## P63/mmc CrSb(10-11) on Pm-3m TlBr(110), fit 2
r²SCAN+rVV10 results
remark: this method failed a lab check: work of separation
work of separation: 1.04 J/m2

## Im-3m Na(100) on I4/mcm CoSn2(101)
r²SCAN+rVV10 results
work of separation: 0.998 J/m2
smallest cross-interface atomic separation: 2.70 Å
contact potential difference Φ(Na) − Φ(CoSn2): -1.76 eV

## Fm-3m KCl(100) on P-3m1 SrMg2N2(0001)
r²SCAN+rVV10 results
work of separation: 0.270 J/m2
smallest cross-interface atomic separation: 2.72 Å
interface dipole Δ: -1.20 eV

## ferroelectric orthorhombic ZrO2(110) covered by HoTl(110)
r²SCAN+rVV10 results
remark: this method failed a lab check: work of separation
work of separation: 2.66 J/m2

## P63/mcm Ti5Si3(10-10) on P6/mmm ZrB2(10-11)
r²SCAN+rVV10 results
work of separation: 4.10 J/m2
smallest cross-interface atomic separation: 2.20 Å
contact potential difference Φ(Ti5Si3) − Φ(ZrB2): -0.47 eV

## CuSe2(101) covered by Cu(111), fit 3
r²SCAN+rVV10 results
work of separation: 1.50 J/m2
smallest cross-interface atomic separation: 2.32 Å
contact potential difference Φ(Cu) − Φ(CuSe2): -0.194 eV

## cubic GaN(110) covered by CaSc2O4(001)
r²SCAN+rVV10 results
work of separation: 1.63 J/m2
smallest cross-interface atomic separation: 1.98 Å
interface dipole Δ: -1.04 eV

## Ca2GeO4(010) covered by CoS2(100)
r²SCAN+rVV10 results
remark: this method failed a lab check: work of separation
work of separation: 0.63 J/m2

## GeSb2Te4(0001) covered by SnS2(0001)
r²SCAN+rVV10 results
work of separation: 0.235 J/m2
smallest cross-interface atomic separation: 3.58 Å
interface dipole Δ: 0.546 eV

## BaMgF4(010) covered by TaSi2(10-10)
r²SCAN+rVV10 results
remark: this method failed a lab check: work of separation
work of separation: 0.815 J/m2

## Ba3V2O8(01-12) covered by BiFeO3(11-20)
r²SCAN+rVV10 results
work of separation: 1.37 J/m2
smallest cross-interface atomic separation: 2.26 Å
interface dipole Δ: 1.38 eV

## cubic GaN(110) covered by HfSiO4(101)
r²SCAN+rVV10 results
work of separation: 1.70 J/m2
smallest cross-interface atomic separation: 2.17 Å
interface dipole Δ: -1.45 eV

## rhombohedral Ga2O3(10-11) covered by TeO3(10-11), fit 3
r²SCAN+rVV10 results
work of separation: 2.70 J/m2
smallest cross-interface atomic separation: 1.84 Å
interface dipole Δ: 1.20 eV

## F-43m ZnTe(110) on P-4m2 InGaAs2(100) [zincblende (110)], fit 3
r²SCAN+rVV10 results
work of separation: 0.47 J/m2
min. cross-interface atomic distance: 2.38 Å
interface dipole Δ: -0.13 eV

## hexagonal MoTe2(0001) covered by KLaS2(10-14)
r²SCAN+rVV10 results
work of separation: 0.344 J/m2
smallest cross-interface atomic separation: 3.66 Å
interface dipole Δ: -0.154 eV

## Cu3Au(111) on Nb2C(0001)
r²SCAN+rVV10 results
work of separation: 4.09 J/m2
work of adhesion Wad (at most 2γ_metal): 3.26 J/m2
contact angle (CA): 0 degrees
equilibrium interfacial distance d0: 2.24 Å

## InGaAs2(100) [zincblende (110)] covered by RbNdS2(10-14)
r²SCAN+rVV10 results
work of separation: 0.57 J/m2
smallest cross-interface atomic separation: 2.65 Å
interface dipole Δ: -1.32 eV

## Ni3Sn4(20-1) covered by W2C(101)
r²SCAN+rVV10 results
work of separation: 3.26 J/m2
smallest cross-interface atomic separation: 2.01 Å
contact potential difference Φ(W2C) − Φ(Ni3Sn4): 0.08 eV

## PtP2(110) covered by MoSi2(001)
r²SCAN+rVV10 results
remark: this method failed a lab check: work of separation
work of separation: 2.69 J/m2

## Fm-3m ZrN(100) on Cmcm BaPd(010)
r²SCAN+rVV10 results
work of separation: 0.68 J/m2
smallest cross-interface atomic separation: 3.01 Å
contact potential difference Φ(ZrN) − Φ(BaPd): -0.13 eV

## Fm-3m Na2O(111) on I4/mcm TlInSe2(110)
r²SCAN+rVV10 results
work of separation: 0.362 J/m2
smallest cross-interface atomic separation: 2.37 Å
interface dipole Δ: -1.62 eV

## Co3O4(100) covered by Fe3Al(100), fit 2
r²SCAN+rVV10 results
remark: this method failed a lab check: work of separation
work of separation: 3.29 J/m2

## bilayer FeBr3
r²SCAN+rVV10 results
work of separation: 0.202 J/m2
shear-mode force constant per unit area: 9.99 GPa/nm
vertical distance between the layers' facing surface atoms: 3.24 Å

## Bi2O2Se(101) covered by ZrB2(10-11)
r²SCAN+rVV10 results
remark: this method failed a lab check: work of separation
work of separation: 1.34 J/m2